Calculations on Nb14Ba4O23 (Cmmm) with DFT-r2SCAN yield a V_zz at the Ba nucleus of -1.40 ×10²¹ V/m², a quadrupole asymmetry parameter for barium of 0.51, an unsigned quadrupole coupling constant (QCC) of Ba of 7.99 MHz and a highest nuclear quadrupole resonance frequency of barium of 4.16 MHz. Calculations on Na deposited on AlN(10-10) with r²SCAN with HSE06 band edges (remark: this method failed its lab check) yield an E_c − E_F at the interface of 2.31 eV and an E_F − E_v at the interface of 3.30 eV. With r²SCAN+rVV10 with HSE06 band edges, we obtain for a KF(100)/Ba2ZrS4(001) stack a valence-band offset (KF minus Ba2ZrS4) of -4.28 eV and a conduction-band offset (KF minus Ba2ZrS4) of 2.76 eV. Calculations on chalcopyrite CuBTe2 with PET-OMAD-S (machine-learned potential) yield a G_Hill of 40.88 GPa, a polycrystalline Young's modulus (Hill) of 104.4 GPa, a C11 of 119.5 GPa, a C12 of 58.63 GPa, a C13 of 60.59 GPa and a C33 of 105.0 GPa. Calculations on p-type transport in layered perovskite Ti3La2Na2O10 with HSE06+SOC yield a Seebeck coefficient S at T = 300 K and doping concentration 1e+18 cm⁻³ of 739 uV/K, a Seebeck coefficient S at T = 300 K and doping concentration 1e+19 cm⁻³ of 541 uV/K, a Seebeck coefficient S at T = 300 K and doping concentration 1e+20 cm⁻³ of 348 uV/K and a Seebeck coefficient S at T = 300 K and doping concentration 1e+21 cm⁻³ of 173 uV/K. With DFT-r2SCAN, we obtain for Cu3VSe4 (P-43m) (started as P-43m) a calculated energy gap of 1.00 eV. With DFT-r2SCAN, we obtain for AuRh2Sc6 (Immm) an unscreened free-carrier plasma energy ħω_p of 1.54 eV, a minimum principal-axis bare plasma energy ħω_p,min of 1.24 eV, a ħω of the lowest plasmon of 11.70 eV, a LSPR quality factor −ε′/ε″ (λ = 633 nm) of 0.13, a solar absorptance α_s (opaque) of 43 % and a light transmittance τ_v of a 10 nm layer of 27 %. With DFT-r2SCAN, we obtain for the (10-11) surface of NbC (P6_3/mmc) (terminated by half a plane of Nb over C (out of 3 C), C, half a plane of Nb, C, Nb, 2 Nb and 3 C) a workfunction of 3.59 eV. In experiments on NbC (Fm-3m), the work function is 3.8 eV.